According to anisotropic Eliashberg theory in r²SCAN, ordered Sr₀.₅Ca₀.₅Si₂ (I4̄m2) (spin-orbit: if heavy) has an anisotropic Migdal–Eliashberg critical temperature T_c (r²SCAN, SOC-corrected where applicable) of 0.4 K.